Computed values

Within MEAM (force field), rock-salt TiC ([110] axis strained uniaxially by +1.5%) is found to have a lowest q = 0 optical phonon frequency ν_opt (minus sign if imaginary) of 683.3 cm^-1.

Be2PN3 in Cmc21 was studied in DFT (PBEsol), where its lowest q = 0 optical phonon frequency ν_opt (minus sign if imaginary) equals 315.4 cm^-1, its average electronic part of the relative permittivity equals 4.676 and its long-wavelength index of refraction (isotropic average) equals 2.162.

In3AlSe6 in R3, no. 146 (-0.75% equibiaxial strain in (0001)) was studied in DFT (PBEsol), where its lowest q = 0 optical phonon frequency ν_opt (minus sign if imaginary) equals 49.47 cm^-1.

AlVO4 in F-43m (+2% biaxial strain in the (001) plane) was studied in DFT-LDA, where its lowest q = 0 optical phonon frequency ν_opt (minus sign if imaginary) equals 18.40 cm^-1.

Within HSE06+D3(BJ), 1T-HfSe2 in P-3m1 (-2.4% uniaxial strain along [11-20]) is found to have a lowest q = 0 optical phonon frequency ν_opt (minus sign if imaginary) of 108.9 cm^-1.

Within DFT (PBEsol), KGaGeBrCl5 in P1 is found to have a lowest q = 0 optical phonon frequency ν_opt (minus sign if imaginary) of 31.65 cm^-1, an average electronic part of the relative permittivity of 3.399 and a long-wavelength index of refraction (isotropic average) of 1.844.

Within DFT (PBEsol), Ru4Cu3NiP4 in P-43m, no. 215 (in the Ru4NiPd3P4 lattice) is found to have a lowest q = 0 optical phonon frequency ν_opt (minus sign if imaginary) of 93.24 cm^-1.

Within DFT (r2SCAN), Mg3Pd6Ag2Au in C2/m (+1.6% biaxial strain in the (001) plane) is found to have a lowest q = 0 optical phonon frequency ν_opt (minus sign if imaginary) of 51.91 cm^-1.

Al5P3BiSb in R3m, no. 160 (+5.4% shear deformation between [1-100] and [0001]) was studied in DFT (PBEsol), where its lowest q = 0 optical phonon frequency ν_opt (minus sign if imaginary) equals 28.14 cm^-1.

Within r2SCAN+D3(BJ), Cu2RhBr6 in R-3, no. 148 is found to have a lowest q = 0 optical phonon frequency ν_opt (minus sign if imaginary) of -81.94 cm^-1.

InGa3Te3S in P3m1, no. 156 was studied in PET-OMAD-S+D3(BJ) (machine-learned potential), where its lowest q = 0 optical phonon frequency ν_opt (minus sign if imaginary) equals 23.42 cm^-1.

Within DFT (PBEsol), FeRh2In in P4/mmm, no. 123 (external pressure of 6 GPa) is found to have a lowest q = 0 optical phonon frequency ν_opt (minus sign if imaginary) of 143.2 cm^-1.